Computed values

Formula; Space group; Theory; κC/(κP + κC) at T = 300 K (r2SCAN+U phonon BTE) [%]; Mean fractional phonon linewidth ⟨Γ/ω⟩ at T = 300 K from r²SCAN+U [%]
orthorhombic Ti2GdNaO6; Pmn2_1; Boltzmann equation in r²SCAN+U; 26.36; 3.4